Calculated properties

With r2SCAN, we obtain for La$_3$Al$_5$S$_{12}$ (space group #230) a root-mean-square displacement of La along one axis at 0 K of 0.037 Å, a root-mean-square displacement of Al along one axis at 0 K of 0.052 Å and a root-mean-square displacement of S along one axis at 0 K of 0.051 Å.